First-principles data

compound, space group, case, functional, remark, result
AlTiZr, Cmcm, -, DFT-r2SCAN, -, largest magnetic moment from the spin density integrated over an atomic sphere 0.47 μ_B
H-LaBO3(001) slab, -, "top layer 2 O, then La, from the bulk band edges", DFT-HSE06, -, VBM depth below vacuum 6.52 eV
LaSe2, P21/c, holes, r2SCAN + spin-orbit coupling, "The undoped crystal's own electrons and holes change the coefficient by 10 μV/K or more up to 10¹⁸ per cm³ at 600 K and up to 10¹⁹ at 900 K, and the second set's often at heavier doping and lower temperature too. Those values hang on the gap, and on giving electrons and holes the same relaxation time. r2SCAN usually makes a gap too narrow. HSE06 gives these bands a gap of 0.66 eV", maximum S²σ/τ at 300 K 30 ×10¹⁰ W/(m K² s); maximum S²σ/τ at 600 K 58 ×10¹⁰ W/(m K² s); maximum S²σ/τ at 900 K 80 ×10¹⁰ W/(m K² s)
Zr2Hf2C3, C2/m, -, DFT-r2SCAN, -, absorption cross section per unit volume of a small sphere in water from 400 to 700 nm 15 μm²/μm³; absorption cross section per unit volume of a small sphere in water from 700 to 1350 nm 6.8 μm²/μm³